- WZ indium(III) arsenide: LAK volume of the unit cell (Z = 2) 120.1 Å³
- Mg4CdZnO6 [P2/m]: GGA-PBEsol volume of the unit cell (12 atoms) 120.8 Å³
- Rb2NaCu2Cl6 [C2/m]: r²SCAN+rVV10 volume of the unit cell 590.7 Å³, number of atoms in the cell 22, volume per atom 26.85 Å³
- CdSiTeO6 [P312]: HSE06 volume of the unit cell (Z = 1) 102.7 Å³, volume per atom 11.41 Å³
- L12 trinickel silicide: r²SCAN volume of the unit cell (Z = 1) 41.61 Å³
- Hf3RhFe2Al3 [P-62m]: HSE06 volume of the unit cell (9 atoms) 141.8 Å³
- FrKH2 [R-3m]: r²SCAN+rVV10 volume of the unit cell (hexagonal axes) 327.8 Å³, number of atoms in the cell 12
- thallium(I) arsenate [P6_3]: SevenNet-0 (machine-learned potential) volume of the unit cell (Z = 2) 383.2 Å³